First-principles data

Task: estimate the r²SCAN+U result for AgCuF3 (C2/m).
Answer: field gradient Vzz (Ag) 9.09 ×10²¹ V/m², field gradient's asymmetry (Ag) 0.50, field gradient Vzz (Cu) -21.6 ×10²¹ V/m², field gradient's asymmetry (Cu) 0.53, quadrupole coupling size (Cu) 115 MHz and highest NQR line (Cu) 60.1 MHz

Task: estimate the DFT-r2SCAN result for Rh3AgZn4 (P4/mmm).
Answer: states at the Fermi level per eV per atom of its element (Rh 4d) 0.33, states at the Fermi level per eV per atom of its element (Ag 4d) 0.019 and states at the Fermi level per eV per atom of its element (Zn 3d) 0.011

Task: estimate the WC result for HfSe (P63/mmc) (remark: doubtful).
Answer: mean Fermi velocity 4.462 10⁵ m/s

Task: estimate the r²SCAN+rVV10 with HSE06 band edges result for R-3m yttrium oxyfluoride (0001) with a C2/c niobium pentoxide (111) overlayer.
Answer: valence offset (film less substrate) -0.50 eV and conduction offset (film less substrate) -3.05 eV

Task: estimate the DFT-r2SCAN result for CuAuSn (F-43m).
Answer: shear modulus 19 GPa and Young's modulus 53 GPa

Task: estimate the r²SCAN+rVV10 with HSE06 band edges result for a Pnma platinum silicide (011) contact to P4/nmm praseodymium oxychloride (001) (remark: this method failed a lab check: a barrier's change between two metals on one substrate; 4f levels left out).
Answer: electron barrier 2.44 eV and hole barrier 3.45 eV

Task: estimate the DFT-PBEsol result for the (201) surface of Hf2ReB2 (P4/mbm).
Answer: surface energy 3.2 J/m2

Task: estimate the DFT-r2SCAN result for CrRh3 (Pm-3m) (calculated at 600 K).
Answer: median free path (heat carriers) 11 nm, median speed (heat carriers) 2.4 km/s and median lifetime (heat carriers) 5.4 ps

Task: estimate the r²SCAN shifted to the HSE06 gap result for YAgCr2O8 (I-4).
Answer: refractive index at 589 nm (across c) 2.76 and refractive index at 589 nm (along c) 2.59

Q: What does DFT-r2SCAN give for Ba5Re3O15Br (P63cm)?
A: The electron effective mass is 32.00 m_e.

Task: estimate the DFT-PBEsol result for Ni2MnSb (Fm-3m) (on the lattice of Ni2MnGa).
Answer: calculated band gap 0.0 eV

Q: What does HSE06 with spin–orbit coupling give for free carriers (electrons) in BaYAgSe2S (Cmcm)?
A: The Seebeck coefficient at 600 K (doping 1e+18 per cm³) is -523 μV/K, the Seebeck coefficient at 600 K (doping 1e+19 per cm³) is -327 μV/K, the Seebeck coefficient at 600 K (doping 1e+20 per cm³) is -148 μV/K and the Seebeck coefficient at 600 K (doping 1e+21 per cm³) is -44 μV/K.

Task: estimate the DFT-r2SCAN result for ruthenium monosilicide (RuSi) (Immm).
Answer: interband ε2 (0.5 eV) 14, interband ε2 (0.75 eV) 14, interband ε2 (1 eV) 11, interband ε2 (1.25 eV) 13, interband ε2 (1.5 eV) 9.7 and interband ε2 (2 eV) 12

Task: estimate the DFT-r2SCAN result for K3NpO4(O2) (P21/c).
Answer: mean Bader basin volume (K) 19.7 Å³, mean Bader basin volume (Np) 13.8 Å³ and mean Bader basin volume (O) 16.2 Å³

Q: What does DFT-HSE06 give for TiTaRu4GaGe (P4/mmm)?
A: The formation energy is -0.9 eV/atom.

Q: What does r²SCAN+rVV10 give for Mg2SeS (R-3m)?
A: The binding energy of a hydrogen-like donor is 23.8 meV, the orbital radius of a hydrogen-like donor is 19.5 Å and the static permittivity that screens a point charge is 15.3.

Q: What does r²SCAN+rVV10 give for amorphous Si57C31N12 at 2.736 g/cm³ (remark: a learned potential made the glass)?
A: The Young's modulus is 229.656 GPa, the mean bond length is 1.966 Å, the formation energy is -0.045 eV/atom and the pressure is -5.075 GPa.

Q: What does PET-OMat-S (machine-learned potential) give for Sn2Pb2HgTe5 (Cm) (remark: without LO-TO splitting)?
A: The highest zone-center phonon is 108 cm-1.

Q: What does DFT-PBEsol give for BSiSbN4 (R3) (remark: without LO-TO splitting)?
A: The highest zone-center phonon is 1221 cm-1.

Q: What does r²SCAN+SOC give for wurtzite-stannite Ag2ZnGeS4 (remark: doubtful: it includes the strain energy of another functional's geometry)?
A: The formation energy is -0.5 eV/atom.
Experiment gives Ag2ZnGeS4 (phase not stated) a formation enthalpy of -0.582 eV/atom (298 K).

Task: estimate the PBEsol+DMFT at 600 K with a fixed double counting, paramagnetic result for TiMnGe (P-62m) (double counting: fixed, kelvin: 600).
Answer: paramagnet's gap by DMFT 0.0 eV, mass enhancement by DMFT 1.40, electronic heat capacity coefficient γ by DMFT, per formula unit 3.6 mJ/(mol K²), paramagnet's largest lasting local moment along one axis by DMFT 0.40 μB and largest instantaneous local moment along one axis by DMFT 1.99 μB

Task: estimate the DFT-r2SCAN result for Ti2SiN4 (P-42m).
Answer: density 3.49 g/cm³, energy above competing phases 357 meV/atom and cohesive energy 5.95 eV/atom

Task: estimate the DFT-r2SCAN result for HfSn3 (C222).
Answer: calculated band gap 0.0 eV

Q: What does DFT-r2SCAN give for Pb incorporated on the Zn sublattice in wurtzite zinc(II) selenide (1 in every 18 substituted)?
A: The substitution energy is 1.6 eV.